[r2SCAN+rVV10] Pb3O2(OH)2 (space group C2/c): cell volume V = 549.0 Å³, number of atoms in the cell = 36, volume per atom = 15.25 Å³
[Vashishta (force field)] SiO2 (space group Ima2, orthorhombic): cell volume V (Z = 8) = 411.0 Å³
[r2SCAN] Hf3ScP4 (space group P3m1, trigonal): cell volume V (8 atoms) = 145.7 Å³
[PBEsol] Al3GaSb3P (space group R3m, rhombohedral): cell volume V (hexagonal axes) = 638.6 Å³, number of formula units Z = 3, volume per atom = 26.61 Å³